Computed values

DFT (r2SCAN) gives Mg2Zr7Pt (P4mm, No. 99) a theoretical E_gap of 0.0 eV.
DFT (PBE) gives MoCrB2 (I41md) a theoretical E_gap of 0.0 eV.
DD-r2SCANH with spin-orbit coupling predicts that SrThV2O8 (I-4m2) has a theoretical E_gap of 5.7 eV.
G0W0 with spin-orbit coupling predicts that niobium oxyphosphate (NbO(PO4)) (Cc, No. 9) has a theoretical E_gap of 5.6 eV.
hybrid DFT (HSE06) predicts that KNaSbF7 (P3, No. 143) has a theoretical E_gap of 5.4 eV.
hybrid DFT (HSE06) gives NaNdO2 (I4_1/amd, No. 141) (remark: 4f levels left out) a theoretical E_gap of 5.0 eV.
r2SCAN+U gives Li3NiMoO5 (P-1) a theoretical E_gap of 1.8 eV.
hybrid DFT (HSE06) predicts that K4Hg2I3Br5 (P1) has a theoretical E_gap of 3.2 eV.